DFT results

With DFT (r2SCAN), we obtain for Mg3Al11 (Immm) a small-sphere absorption in water over the 400–700 nm range of 4.4 μm²/μm³ and a small-sphere absorption in water over the 700–1350 nm range of 1.6 μm²/μm³.

With DFT (r2SCAN), we obtain for Sc3Ru2Ir (No. 123) a heat of formation of -0.8 eV/atom.

Calculations on CuVO3 (No. 204) with DFT (r2SCAN) yield an elastic shear modulus of 111 GPa and a Young's modulus of 288 GPa.

Calculations on Pb3O4 (No. 55) with r²SCAN+rVV10 yield a heat of formation of -1.2 eV/atom. Measurements on Pb3O4 (minium, tetragonal, P42/mbc) find a formation enthalpy of -718.4 kJ/mol, or -1.0637 eV/atom (298 K).